HSE06+D3 run on rhombohedral ZnAlAsTe in R3m finished: calculated band gap = 2.1 eV
PET-OMat-S (machine-learned potential) run on Ta3NbFe4Co4Ga4 in P-43m finished: volume = 13 Å³/atom
PET-MAD-S 1.6 (machine-learned potential) run on cubic FrCsAgTlCl₆ in F4̄3m finished: lowest optical phonon at the zone centre (negative if imaginary) = 40.87 cm⁻¹
DFT (r2SCAN) run on orthorhombic Ru₂ZnB in Cmcm finished: reflectance (450 nm) = 54 %, reflectance (550 nm) = 56 %, reflectance (633 nm) = 51 %, reflectance (650 nm) = 50 %
hybrid DFT (HSE06) run on orthorhombic Ba₂GeS₄ in Pnma finished: calculated least direct gap = 3.38 eV
DFT (r2SCAN) run on HfPd3Zn2 in P-3m1 finished: states at Fermi level with spin-orbit coupling = 0.45 per eV per atom
r2SCAN+SOC run on CdSn4S2Te3 in I4/mmm, on the lattice of PbSn4S2Te3 finished: density of states within about 0.2 eV of the Fermi level = 0.213 states/eV per atom
hybrid DFT (HSE06) run on orthorhombic Sc₆AlN₇ in Immm, biaxially strained by +0.8% in the (001) plane finished: calculated band gap = 1.2 eV